Computed values

Formula & Symmetry & Functional & Remark & Net moment per formula unit [μB] \\
\hline
SnPo & Fm-3m & r²SCAN+rVV10 & - & 0.00 \\
Ag$_2$ZrTe$_3$ & C2/m & r²SCAN+rVV10 & - & 0.00 \\
Mg3ZnTe4 & P-43m & r²SCAN+rVV10 & - & 0.00 \\
VS$_3$ & Pnnm & DFT-r2SCAN & - & 0.00 \\
Cs$_4$AgSb$_2$Cl$_{12}$ & P4/mmm & HSEsol & - & 0.00 \\
Fe$_3$CoAl$_4$ & P4/mmm & DFT-r2SCAN & - & 0.00 \\
A15 Nb$_3$Al & - & revPBE+D3 & - & 0.00 \\
TiWCrC$_3$ & P3m1 & DFT-HSE06 & another spin order may be lower & 2.25 \\
LaSbO3 & P21/c & DFT-r2SCAN & - & 0.00 \\
Fe3Pt2Ni & P4/mmm & DFT-r2SCAN & another spin order may be lower & 10.75 \\
3R-Ta$_2$CS$_2$ & - & r²SCAN+rVV10 & - & 0.00 \\
SrW$_5$B$_{18}$ & P3m1 & DFT-r2SCAN & - & 0.00 \\
CsBr$_2$Cl & R3m & r²SCAN+rVV10 & - & 0.00 \\
K$_2$FeV$_2$O$_7$ & P$\bar{4}$2$_1$m & DFT-r2SCAN & other calculations of this phase find no net moment & 4.00 \\
VCo$_3$ & P6$_3$/mmc & HSEsol & - & 2.42 \\
ottemannite Sn$_2$S$_3$ & - & HSE06+D3 & - & 0.00 \\
FeCo$_2$NiN & P4/mmm & TM & - & 6.23 \\
Sc$_4$C$_3$ & I$\bar{4}$3d & r²SCAN+rVV10 & - & 0.00 \\
MnPd2F7 & P21 & r²SCAN+U & - & 0.00 \\
Mn2CrO6 & P42/mnm & r²SCAN+U & - & 0.00 \\
ilmenite NaBiO$_3$ & R$\bar{3}$ & DFT-r2SCAN & - & 0.00 \\
Fe$_5$Pt & Cmmm & DFT (LDA) & - & 13.05 \\
HfTiNb2C4 & P2/m & DFT-r2SCAN & - & 0.00 \\
La$_5$Ni$_6$MoN$_{18}$ & Cm & DFT-r2SCAN & the magnetic order is undecided & 1.23 \\
Zn$_2$Al$_2$SbAsTe$_2$ & P2$_1$ & DFT-r2SCAN & - & 0.00 \\
NdCu2Ga2 & I4/mmm & DFT-r2SCAN & 4f moments left out & 0.00 \\
CdPt$_3$O$_6$ & Cmmm & DFT-r2SCAN & - & 0.00 \\
LaMnRuGe$_2$ & I$\bar{4}$m2 & DFT-r2SCAN & - & 2.81 \\
SrCo2AlO6 & C2/m & DFT-r2SCAN & - & 1.0 \\
AlSF & I$\bar{4}$m2 & DFT-r2SCAN & - & 0.00 \\
RuO$_4$ & I$\bar{4}$3m & DFT-r2SCAN & - & 0.00 \\
TbB3O6 & Pbcn & DFT-r2SCAN & 4f moments left out & 0.00 \\